Simulation summary

The (001) surface of Ta2Ru (space group I4/mmm) (14.5 Å film) was studied in r2SCAN+SOC, where its electronic DOS in a window of about ±0.2 eV centered on the Fermi energy equals 1.112 states/eV per atom.
Within r2SCAN shifted to the HSE06 gap, cobalt antimony sulfide (CoSbS) (space group Pbca, #61) is found to have a theoretical absorption onset relative to the band gap of 0.24 eV, an energy at which direct absorption first reaches 10 per micrometre of 1.74 eV, a coefficient of direct absorption for 589 nm light of 35 per μm and a theoretical maximum power conversion efficiency of a 0.5 μm thick solar cell from direct absorption of 24.4 %.
Within r2SCAN+rVV10, AgCaScTe3 (space group Cmcm, #63) is found to have a mean atoms-in-molecules (AIM) basin volume for Ag of 21.1 Å3, a mean atoms-in-molecules (AIM) basin volume for Ca of 15.2 Å3, a mean atoms-in-molecules (AIM) basin volume for Sc of 12.2 Å3 and a mean atoms-in-molecules (AIM) basin volume for Te of 38.8 Å3.
Within r2SCAN+rVV10, BeSiP2 (space group I-42d) is found to have a net magnetization of 0.0 Bohr magnetons per atom.
Antisite As on the In sublattice (As_{In}) in cubic indium(III) arsenide (space group F-43m, #216) was studied in r2SCAN+rVV10 with HSE06 band edges (remark: further charges may be stable), where its zero-phonon energy for electron capture at a centre of charge +2 equals 0.27 eV, its reorganization energy for electron capture by the q = +2 defect equals 0.17 eV, its mean phonon energy of the q → q − 1 electron-capture transition with q = +2 equals 21 meV, its Huang–Rhys factor (lower bound) for electron capture in the +2 charge state equals 8.0 and its classical energy barrier to non-radiative electron capture by the defect in charge state +2 equals 0.02 eV.
Within r2SCAN+U, kanonaite (AlMnO5Si) is found to have a bulk modulus B of 135 GPa.
antimony(III) telluride (Sb2Te3) (space group P-3m1, #164) (temperature: 600, bands: hse06, carriers: holes, doping: 19) was studied in r2SCAN's bands fitted to HSE06's (with spin-orbit coupling), where its E_CBM − E_VBM of the bands used (HSE06+SOC) equals 0.16 eV.
Within PBEsol, AgAuPd6Zn4 (space group I4/mmm, #139) is found to have a cell volume per atom of 14 Å³ per atom.
Within r2SCAN, Ag3InLa2Zn4 (space group P-4m2, #115) is found to have a PDOS(E_F) of lanthanum 5d orbitals per eV per atom of La of 1.54, a PDOS(E_F) of lanthanum 4f orbitals per eV per atom of La of 0.15, a PDOS(E_F) of silver 4d orbitals per eV per atom of Ag of 0.060, a PDOS(E_F) of zinc 3d orbitals per eV per atom of Zn of 0.009, a PDOS(E_F) of indium 5s orbitals per eV per atom of In of 0.039 and a PDOS(E_F) of indium 5p orbitals per eV per atom of In of 0.71.
AuCsHgS2 (space group Cmme, #67) was studied in r2SCAN+rVV10, where its Au–S nearest-neighbor distance equals 2.31 Å, its Hg–S nearest-neighbor distance equals 2.62 Å and its Cs–S nearest-neighbor distance equals 3.55 Å.
Within PBEsol+D3(BJ), Hg2PbS4Zn (space group R3m, #160) is found to have an electron effective mass of 0.15 mₑ.
cobalt(III) phosphate (CoPO4) (space group P2_1, #4) was studied in r2SCAN+U, where its b-axis electron effective mass equals 8.7 mₑ and its effective electron mass m*_e (∥ [101]) equals 12 mₑ.